Calculated properties

Calculations on Na2BaPdBi4 (P4/nmm) with the learned potential PET-MAD, at its own relaxed structure and not DFT's yield a MLIP-relaxed volume of 30.11 Å3/atom, a MLIP formation energy (MLIP-relaxed structures) of -0.541 eV per atom and an energy relative to competing phases from a machine-learning potential at its own optimized geometries of 47 meV per atom.